r²SCAN run on Cr1 Cu3 S1 Te3 (#160) finished: plasma frequency = 1.67 eV, rms Fermi velocity = 3.15 ×10⁵ m/s, resistivity times mean free path = 57.1 ×10⁻¹⁶ Ω m², lowest plasma frequency = 1.65 eV, highest plasma frequency = 1.69 eV, resistivity times mean free path along best axis = 56.9 ×10⁻¹⁶ Ω m²
r²SCAN run on intermetallic Pd6AuAl (#123) finished: plasma frequency = 5.44 eV, rms Fermi velocity = 4.43 ×10⁵ m/s, resistivity times mean free path = 8.97 ×10⁻¹⁶ Ω m², lowest plasma frequency = 5.34 eV, highest plasma frequency = 5.48 eV, resistivity times mean free path along best axis = 8.69 ×10⁻¹⁶ Ω m²
r²SCAN run on magnesium rhodium antimonide Mg6RhSb2 (#189) finished: plasma frequency = 4.18 eV, rms Fermi velocity = 6.46 ×10⁵ m/s, resistivity times mean free path = 18.9 ×10⁻¹⁶ Ω m², lowest plasma frequency = 4.17 eV, highest plasma frequency = 4.18 eV, resistivity times mean free path along best axis = 18.3 ×10⁻¹⁶ Ω m²
r²SCAN run on intermetallic Y2MgRh4Sn3 (#115) finished: plasma frequency = 3.93 eV, rms Fermi velocity = 4.63 ×10⁵ m/s, resistivity times mean free path = 15.6 ×10⁻¹⁶ Ω m², lowest plasma frequency = 3.65 eV, highest plasma frequency = 4.06 eV, resistivity times mean free path along best axis = 14.1 ×10⁻¹⁶ Ω m²
r²SCAN run on intermetallic MgVSn4 (#140) finished: plasma frequency = 4.39 eV, rms Fermi velocity = 6.53 ×10⁵ m/s, resistivity times mean free path = 17.8 ×10⁻¹⁶ Ω m², lowest plasma frequency = 3.81 eV, highest plasma frequency = 5.37 eV, resistivity times mean free path along best axis = 13.0 ×10⁻¹⁶ Ω m²
r²SCAN run on intermetallic SrIr2Ga2 (#129) finished: plasma frequency = 3.74 eV, rms Fermi velocity = 5.53 ×10⁵ m/s, resistivity times mean free path = 20.3 ×10⁻¹⁶ Ω m², lowest plasma frequency = 2.41 eV, highest plasma frequency = 4.25 eV, resistivity times mean free path along best axis = 15.9 ×10⁻¹⁶ Ω m²
r2SCAN+rVV10 run on manganese vanadium telluride MnVTe3 (#11) finished: plasma frequency = 2.16 eV, rms Fermi velocity = 3.50 ×10⁵ m/s, resistivity times mean free path = 39.9 ×10⁻¹⁶ Ω m², lowest plasma frequency = 1.78 eV, highest plasma frequency = 2.53 eV, resistivity times mean free path along best axis = 31.4 ×10⁻¹⁶ Ω m²
r²SCAN run on magnesium copper germanide Mg3Cu4Ge2 (#189) finished: plasma frequency = 5.52 eV, rms Fermi velocity = 7.19 ×10⁵ m/s, resistivity times mean free path = 12.5 ×10⁻¹⁶ Ω m², lowest plasma frequency = 5.00 eV, highest plasma frequency = 6.44 eV, resistivity times mean free path along best axis = 9.99 ×10⁻¹⁶ Ω m²
r²SCAN run on lanthanum tin antimonide La5Sn2Sb (#140) finished: plasma frequency = 1.64 eV, rms Fermi velocity = 2.28 ×10⁵ m/s, resistivity times mean free path = 45.7 ×10⁻¹⁶ Ω m², lowest plasma frequency = 1.37 eV, highest plasma frequency = 1.75 eV, resistivity times mean free path along best axis = 40.5 ×10⁻¹⁶ Ω m²
r²SCAN run on intermetallic YCoNi (#74) finished: plasma frequency = 2.27 eV, rms Fermi velocity = 2.11 ×10⁵ m/s, resistivity times mean free path = 21.7 ×10⁻¹⁶ Ω m², lowest plasma frequency = 2.16 eV, highest plasma frequency = 2.34 eV, resistivity times mean free path along best axis = 21.3 ×10⁻¹⁶ Ω m²
r²SCAN run on intermetallic TaW4Mo (#11) finished: plasma frequency = 6.36 eV, rms Fermi velocity = 8.34 ×10⁵ m/s, resistivity times mean free path = 10.7 ×10⁻¹⁶ Ω m², lowest plasma frequency = 6.15 eV, highest plasma frequency = 6.47 eV, resistivity times mean free path along best axis = 10.5 ×10⁻¹⁶ Ω m²
r²SCAN run on calcium manganese rhodium arsenide Ca2MnRh4As3 (#115) finished: plasma frequency = 2.31 eV, rms Fermi velocity = 2.88 ×10⁵ m/s, resistivity times mean free path = 29.5 ×10⁻¹⁶ Ω m², lowest plasma frequency = 1.41 eV, highest plasma frequency = 2.65 eV, resistivity times mean free path along best axis = 22.6 ×10⁻¹⁶ Ω m²